First-principles data

GGA-PBEsol gives Zr2MnSi2 (C2/m) a unit cell volume of 318.4 Å³ and a number of atoms in the cell of 20.
MACE-MPA-0 (machine-learned potential) predicts that GeTi3O8 (R3m) has a unit cell volume (hexagonal axes) of 862.7 Å³, a number of atoms in the cell of 36 and a volume per atom of 23.96 Å³.